Simulation summary

tetragonal Hf3Pt12Zn [P4/mmm, tetragonal] | r2SCAN | reflectance (450 nm) 58 % | reflectance (550 nm) 58 % | reflectance (633 nm) 61 % | reflectance (650 nm) 60 %
orthorhombic YTi2Si4 [Immm, orthorhombic] | r2SCAN | reflectance (450 nm) 43 % | reflectance (550 nm) 49 % | reflectance (633 nm) 54 % | reflectance (650 nm) 55 %
Ba6MgAg5 [Cmmm] | r2SCAN | reflectance (450 nm) 52 % | reflectance (550 nm) 36 % | reflectance (633 nm) 24 % | reflectance (650 nm) 24 %
rhombohedral Sc4CuAu3 [R-3m, rhombohedral] | r2SCAN | reflectance (450 nm) 28 % | reflectance (550 nm) 30 % | reflectance (633 nm) 49 % | reflectance (650 nm) 52 %
cubic V6CoAs [Pm-3, cubic] | r2SCAN | reflectance (450 nm) 62 % | reflectance (550 nm) 64 % | reflectance (633 nm) 65 % | reflectance (650 nm) 66 %
tetragonal Ba2Pd3Ga4Ge [P-4m2, tetragonal] | r2SCAN | reflectance (450 nm) 50 % | reflectance (550 nm) 64 % | reflectance (633 nm) 67 % | reflectance (650 nm) 67 %
orthorhombic SrLaGa4 [Immm, orthorhombic] | r2SCAN | reflectance (450 nm) 47 % | reflectance (550 nm) 40 % | reflectance (633 nm) 45 % | reflectance (650 nm) 47 %
trigonal Hg2PaF6 [P-31m, trigonal] | r2SCAN | reflectance (450 nm) 13 % | reflectance (550 nm) 6 % | reflectance (633 nm) 4 % | reflectance (650 nm) 3 %
Ni2PtSi [Fmmm] | r2SCAN | reflectance (450 nm) 55 % | reflectance (550 nm) 60 % | reflectance (633 nm) 63 % | reflectance (650 nm) 63 %
CaCu5-type YCu5 [P6/mmm, hexagonal] | r2SCAN | reflectance (450 nm) 51 % | reflectance (550 nm) 62 % | reflectance (633 nm) 67 % | reflectance (650 nm) 69 %
tetragonal V2WRh9 [P4/mmm, tetragonal] | r2SCAN | reflectance (450 nm) 74 % | reflectance (550 nm) 75 % | reflectance (633 nm) 70 % | reflectance (650 nm) 70 %
orthorhombic NbIrZn2 [Pmmn, orthorhombic] | r2SCAN | reflectance (450 nm) 48 % | reflectance (550 nm) 54 % | reflectance (633 nm) 58 % | reflectance (650 nm) 58 %
tetragonal LaAg4In2 [I4/mmm, tetragonal] | r2SCAN | reflectance (450 nm) 58 % | reflectance (550 nm) 61 % | reflectance (633 nm) 61 % | reflectance (650 nm) 61 %
Sc3Te2S2 [C2/m] | r2SCAN | reflectance (450 nm) 31 % | reflectance (550 nm) 31 % | reflectance (633 nm) 30 % | reflectance (650 nm) 30 %
tetragonal Ca2Ni4GaAs3 [P-4m2, tetragonal] | r2SCAN | reflectance (450 nm) 35 % | reflectance (550 nm) 51 % | reflectance (633 nm) 52 % | reflectance (650 nm) 53 %
trigonal Co2Ga2Sn [P-3m1, trigonal] | r2SCAN | reflectance (450 nm) 40 % | reflectance (550 nm) 42 % | reflectance (633 nm) 44 % | reflectance (650 nm) 44 %